Calculated properties

compound; space group; theory; shear modulus [GPa]; Young's modulus [GPa]; Poisson ratio; density [g/cm³]; hydrostatic bulk modulus [GPa]; universal anisotropy index
C13H13N3O4; Pc; r2SCAN+rVV10; 5.1; 13.8; 0.36; 1.54; 14.5; 7.8
trigonal K₂PdC₂; P3̄m1; r2SCAN; 16.2; 42.5; 0.31; 2.91; 28.0; 12